First-principles data

- MgIn$_{2}$Te$_{3}$ (magnesium indium telluride) (space group Immm): PBEsol Allen–Dynes logarithmic average frequency 9.1 meV, London magnetic penetration depth of the defect-free crystal 51 nm, superconducting coherence length in the clean limit 2415 nm, electron–phonon coupling constant times mean square phonon energy 54 meV²